Q: What does MS1 give for the Lu-Au compound LuAu5 (space group F-43m)?
A: The formation energy is -0.47 eV/atom.

Task: estimate the optB86b-vdW result for Sc5SbP4 (space group Immm).
Answer: density of states within about 0.2 eV of the Fermi level 0.166 states/eV per atom